Computed values

Compound & Functional & Result \\
\hline
P4/mmm MnIr(110)/R-3 chromium germanium telluride (0001) & r2SCAN+rVV10 & minimum distance across the interface d$_{min}$ 2.47 angstrom; interface dipole 0.105 eV \\
I4/mmm MoSi2(001) on F-43m BN(100) & r2SCAN+rVV10 & minimum distance across the interface d$_{min}$ 1.81 angstrom; interface dipole 0.761 eV \\
Pm-3m RuAl(110) on F-43m ScPdSb(110), fit 2 & r2SCAN+rVV10 & minimum distance across the interface d$_{min}$ 2.47 angstrom; interface dipole 0.749 eV \\
Fm-3m platinum(111)/Pnma magnesium tetraboride (100) & r2SCAN+rVV10 & minimum distance across the interface d$_{min}$ 2.15 angstrom; interface dipole 1.73 eV \\
R-3m Bi$_{3}$Se$_{4}$(0001)/P6$_{3}$/mmc molybdenum ditelluride (0001) & r2SCAN+rVV10 & minimum distance across the interface d$_{min}$ 3.62 angstrom; interface dipole 0.0589 eV \\
Im-3m iron(100)/F-43m zinc telluride (100), coincidence cell 2 & r2SCAN+rVV10 & minimum distance across the interface d$_{min}$ 2.46 angstrom; interface dipole -0.717 eV \\
Cmcm HfGe2(010) on I4/mmm Ba3In2O6(001) & r2SCAN+rVV10 & minimum distance across the interface d$_{min}$ 1.87 angstrom; interface dipole 0.90 eV \\
Pnma titanium monosilicide (210)/R3m Sb$_{2}$TeSe$_{2}$(0001) & r2SCAN+rVV10 & minimum distance across the interface d$_{min}$ 2.81 angstrom \\
Fm-3m Ag(110) on P63mc BeO(10-10) & r2SCAN+rVV10 & minimum distance across the interface d$_{min}$ 2.45 angstrom; interface dipole 0.480 eV \\
Imma BaAg2(011) on F-43m CdS(110) & r2SCAN+rVV10 & minimum distance across the interface d$_{min}$ 2.70 angstrom; interface dipole -2.63 eV \\
P6$_{3}$/mmc erbium(0001)/Fm-3m lead selenide (100) & r2SCAN+rVV10 & minimum distance across the interface d$_{min}$ 2.80 angstrom; interface dipole -1.07 eV \\
Fd-3m bismuth iridate (110)/Pm-3m rubidium auride (110) & r2SCAN+rVV10 & minimum distance across the interface d$_{min}$ 2.64 angstrom; interface dipole 2.10 eV \\
Fm-3m LaS(100) on F-43m ZnS(100), fit 2 & r2SCAN+rVV10 & minimum distance across the interface d$_{min}$ 2.30 angstrom; interface dipole -1.64 eV \\
Fm-3m Ag(110) on P-1 In4Sn3O12(001) & r2SCAN+rVV10 & minimum distance across the interface d$_{min}$ 2.23 angstrom; interface dipole -0.89 eV \\
Pnma nickel germanide (101)/Ibam Ba$_{2}$ZnBi$_{2}$(110) & r2SCAN+rVV10 & minimum distance across the interface d$_{min}$ 2.82 angstrom; interface dipole 2.48 eV \\
Cmc2$_{1}$ disilicon dinitride oxide (100)/P6$_{3}$/mmc tungsten diselenide (0001), coincidence cell 2 & r2SCAN+rVV10 & minimum distance across the interface d$_{min}$ 2.88 angstrom \\
Pnma lithium phosphate (101)/Pmc2$_{1}$ AlInN$_{2}$(010) [wurtzite (10-10)] & r2SCAN+rVV10 & minimum distance across the interface d$_{min}$ 1.90 angstrom \\
P2$_{1}$/m molybdenum ditelluride (001)/P6$_{3}$/mmc molybdenum disulfide (0001) & r2SCAN+rVV10 & minimum distance across the interface d$_{min}$ 3.52 angstrom; interface dipole -0.10 eV \\
Pnma cobalt monoboride (210)/I-42d CaGeN$_{2}$(001) & r2SCAN+rVV10 & minimum distance across the interface d$_{min}$ 1.43 angstrom; interface dipole 1.79 eV \\
Pm-3m PrCd(110) on R-3 Zn2SiO4(11-20) & r2SCAN+rVV10 & minimum distance across the interface d$_{min}$ 2.23 angstrom; interface dipole -2.23 eV \\
Fm-3m vanadium nitride (100)/Cmmm Ta$_{5}$B$_{6}$(010) & r2SCAN+rVV10 & minimum distance across the interface d$_{min}$ 1.58 angstrom \\
P6$_{3}$/mmc vanadium aluminum carbide (0001)/Fd-3m zinc gallate (111) & r2SCAN+rVV10 & minimum distance across the interface d$_{min}$ 2.05 angstrom; interface dipole 2.91 eV \\
Fm-3m gold(100)/Fm-3m sodium chloride (100) & r2SCAN+rVV10 & minimum distance across the interface d$_{min}$ 3.02 angstrom; interface dipole 0.955 eV \\
R-3m PtCoO2(0001) on Pnma NdRhO3(011) & r2SCAN+rVV10 & minimum distance across the interface d$_{min}$ 2.00 angstrom; interface dipole 0.84 eV \\
Fm-3m palladium(111)/R32 Ga$_{7}$Te$_{10}$(01-12) & r2SCAN+rVV10 & minimum distance across the interface d$_{min}$ 2.34 angstrom; interface dipole 0.31 eV \\
Cmcm zirconium disilicide (021)/Pnma Sr$_{2}$Sn(001) & r2SCAN+rVV10 & minimum distance across the interface d$_{min}$ 2.59 angstrom; interface dipole 2.40 eV \\
P4/mmm titanium aluminide (001)/P-3m1 Mg$_{3}$Nb$_{6}$O$_{11}$(01-12) & r2SCAN+rVV10 & minimum distance across the interface d$_{min}$ 1.93 angstrom; interface dipole 1.62 eV \\
Fm-3m Pt(111) on Imma MgB7(011) & r2SCAN+rVV10 & minimum distance across the interface d$_{min}$ 2.09 angstrom; interface dipole 0.788 eV \\
Pm-3n Nb3Ge(100) on Cmcm Ca3VN3(100) & r2SCAN+rVV10 & minimum distance across the interface d$_{min}$ 1.98 angstrom; interface dipole 1.98 eV \\
I4/mmm In(001) on Fm-3m CdO(100) & r2SCAN+rVV10 & minimum distance across the interface d$_{min}$ 2.39 angstrom; interface dipole 0.394 eV \\
Ima2 Ba2In2O5(100) on P-4m2 InGaSb2(112) [zincblende (110)] & r2SCAN+rVV10 & minimum distance across the interface d$_{min}$ 1.82 angstrom \\
P63/mmc C(0001) on Pnma Ca3AsN(110) & r2SCAN+rVV10 & minimum distance across the interface d$_{min}$ 2.93 angstrom; interface dipole 2.03 eV \\